Y6As3PSe2 (C2/m) by r²SCAN => elastic constant (C44) 83.4 GPa, elastic constant (C55) 49.2 GPa, elastic constant (C66) 45.5 GPa, elastic constant (C15) 17.4 GPa, elastic constant (C25) -9.4 GPa, elastic constant (C35) -7.0 GPa
SrCa2(TeO3)3 (P21) by r²SCAN => elastic constant (C44) 20.3 GPa, elastic constant (C55) 16.0 GPa, elastic constant (C66) 15.0 GPa, elastic constant (C15) -2.3 GPa, elastic constant (C25) 4.5 GPa, elastic constant (C35) -5.3 GPa
PrAgPb (P63mc) by r²SCAN => elastic constant (C11) 122 GPa, elastic constant (C12) 58.8 GPa, elastic constant (C13) 37.3 GPa, elastic constant (C33) 94.1 GPa, elastic constant (C44) 44.2 GPa
Cs4P2Se9 (C2/c) by r²SCAN+rVV10 => elastic constant (C44) 3.7 GPa, elastic constant (C55) 8.4 GPa, elastic constant (C66) 10.0 GPa, elastic constant (C15) 0.5 GPa, elastic constant (C25) -0.2 GPa, elastic constant (C35) 3.8 GPa
InVTe2O8 (P21/c) by r²SCAN+rVV10 => elastic constant (C44) 36.5 GPa, elastic constant (C55) 44.5 GPa, elastic constant (C66) 36.5 GPa, elastic constant (C15) -8.3 GPa, elastic constant (C25) -11.6 GPa, elastic constant (C35) -23.9 GPa
MgPtGa4 (Cmcm) by r²SCAN => elastic constant (C44) 29.5 GPa, elastic constant (C55) 50.5 GPa, elastic constant (C66) 22.3 GPa
Zr6InC (R-3) by r²SCAN => elastic constant (C15) -15.5 GPa
Cu2GaSeS2 (Cc) by r²SCAN => elastic constant (C11) 129 GPa, elastic constant (C12) 59.4 GPa, elastic constant (C13) 53.1 GPa, elastic constant (C22) 126 GPa, elastic constant (C23) 55.5 GPa, elastic constant (C33) 134 GPa
Zr2Ni6Zn (C2/m) by r²SCAN => elastic constant (C46) 9.1 GPa
ZrPdAu4 (C2/m) by r²SCAN => elastic constant (C11) 236 GPa, elastic constant (C12) 130 GPa, elastic constant (C13) 134 GPa, elastic constant (C22) 229 GPa, elastic constant (C23) 116 GPa, elastic constant (C33) 257 GPa
Y2IrAu (P4/mmm) by r²SCAN => elastic constant (C11) 145 GPa, elastic constant (C12) 101 GPa, elastic constant (C13) 88.6 GPa, elastic constant (C33) 153 GPa, elastic constant (C44) 40.9 GPa, elastic constant (C66) 38.4 GPa
Hf2ON2 (P1) by r²SCAN => elastic constant (C45) 6.5 GPa, elastic constant (C46) -0.4 GPa, elastic constant (C56) -0.7 GPa
Co5Pt2 (C2/m) by r²SCAN => elastic constant (C46) -3.9 GPa
SmCr2B6 (Immm) by r²SCAN => elastic constant (C44) 213 GPa, elastic constant (C55) 207 GPa, elastic constant (C66) 209 GPa
BaSi2TeO8 (C2/m) by r²SCAN => elastic constant (C46) -15.2 GPa
YMgO (Cmce) by r²SCAN => elastic constant (C44) 46.8 GPa, elastic constant (C55) 7.8 GPa, elastic constant (C66) 7.2 GPa
LaCu2In2 (C2/m) by r²SCAN => elastic constant (C11) 99.0 GPa, elastic constant (C12) 55.7 GPa, elastic constant (C13) 55.9 GPa, elastic constant (C22) 107 GPa, elastic constant (C23) 58.9 GPa, elastic constant (C33) 130 GPa
MoMnNi6 (P4/mmm) by r²SCAN => elastic constant (C11) 311 GPa, elastic constant (C12) 166 GPa, elastic constant (C13) 169 GPa, elastic constant (C33) 301 GPa, elastic constant (C44) 139 GPa, elastic constant (C66) 137 GPa
ZnPdF4 (C2/c) by r²SCAN => elastic constant (C46) -0.3 GPa
AgCu3O4 (P42/m) by r²SCAN => elastic constant (C16) 2.0 GPa
Cs2Ni(SO4)2·6H2O (P21/c) by r²SCAN+U => elastic constant (C11) 42.6 GPa, elastic constant (C12) 20.5 GPa, elastic constant (C13) 25.5 GPa, elastic constant (C22) 48.5 GPa, elastic constant (C23) 15.4 GPa, elastic constant (C33) 44.2 GPa
Ni(IO3)2·4H2O (P21/c) by r²SCAN+rVV10 => elastic constant (C11) 55.4 GPa, elastic constant (C12) 25.3 GPa, elastic constant (C13) 18.6 GPa, elastic constant (C22) 34.0 GPa, elastic constant (C23) 9.7 GPa, elastic constant (C33) 65.3 GPa
LiBaGe2 (Pnma) by r²SCAN => elastic constant (C11) 99.5 GPa, elastic constant (C12) 26.5 GPa, elastic constant (C13) 11.7 GPa, elastic constant (C22) 69.1 GPa, elastic constant (C23) 12.5 GPa, elastic constant (C33) 84.8 GPa
Y3BC3 (P4/mmm) by r²SCAN (remark: elastically unstable) => elastic constant (C11) 249 GPa, elastic constant (C12) 55.4 GPa, elastic constant (C13) 53.2 GPa, elastic constant (C33) 264 GPa, elastic constant (C44) -31.7 GPa, elastic constant (C66) 96.8 GPa
NbSe2Br2 (P-1) by r²SCAN+rVV10 => elastic constant (C45) 1.8 GPa, elastic constant (C46) 1.9 GPa, elastic constant (C56) 0.5 GPa
Y5Ru2Sn (I4/mcm) by r²SCAN => elastic constant (C11) 104 GPa, elastic constant (C12) 60.3 GPa, elastic constant (C13) 52.3 GPa, elastic constant (C33) 65.5 GPa, elastic constant (C44) 30.0 GPa, elastic constant (C66) 28.7 GPa
SrSc2MgAu4 (R-3m) by r²SCAN => elastic constant (C11) 117 GPa, elastic constant (C12) 41.3 GPa, elastic constant (C13) 45.7 GPa, elastic constant (C33) 60.9 GPa, elastic constant (C44) 24.1 GPa, elastic constant (C14) -8.0 GPa
C16H18N4Na2O12V2 (P-1) by r²SCAN+rVV10 => elastic constant (C45) 4.1 GPa, elastic constant (C46) -1.7 GPa, elastic constant (C56) 1.7 GPa
Ga4SnO7 (Pmn21) by r²SCAN => elastic constant (C44) 14.2 GPa, elastic constant (C55) 20.4 GPa, elastic constant (C66) 33.2 GPa
C14H12CdN8S2 (P-1) by r²SCAN+rVV10 => elastic constant (C45) 1.0 GPa, elastic constant (C46) 0.4 GPa, elastic constant (C56) -2.8 GPa
Zr5Zn4Al (P4/mmm) by r²SCAN => elastic constant (C11) 136 GPa, elastic constant (C12) 99.2 GPa, elastic constant (C13) 106 GPa, elastic constant (C33) 128 GPa, elastic constant (C44) 76.5 GPa, elastic constant (C66) 74.1 GPa
C12H18MnO14S2 (P-1) by r²SCAN+U+rVV10 => elastic constant (C24) 2.2 GPa, elastic constant (C25) 1.9 GPa, elastic constant (C26) 3.9 GPa, elastic constant (C34) 13.3 GPa, elastic constant (C35) -5.3 GPa, elastic constant (C36) 5.7 GPa